Simulation summary

Ti3Ge (100) (I-4), top layer Ti, then Ge and Ti | DFT-r2SCAN | workfunction: 3.8 eV
Pt3TeS2Se3, phosphorus at the selenium position (site 3 of 3) in a sheet, 1 of 9 replaced | DFT-r2SCAN (remark: doubtful) | workfunction: 5.1 eV
Sb8S9 (0001) (R-3m), top layer S, then Sb, S, Sb, S and Sb | r2SCAN+rVV10 | workfunction: 5.0 eV
Nb21S8 (110) (I4/m), top layer Nb, then S | DFT-r2SCAN | workfunction: 4.4 eV
Nd4GeS3 (100) (I4/mmm) | r2SCAN+rVV10 | workfunction: 2.8 eV
Nb2Ru3Ge2 (R3m), (10-11) surface, ending in half a plane of Ge over Nb | DFT-r2SCAN | workfunction: 3.8 eV
Mg2Ni4C (I41/amd), (101) surface, no spin | DFT-r2SCAN | workfunction: 3.9 eV
UPS (100) (P4/nmm), film 5.6 angstroms in thickness | HISS (remark: doubtful: this k-mesh is coarse for a metal) | workfunction: 3.9 eV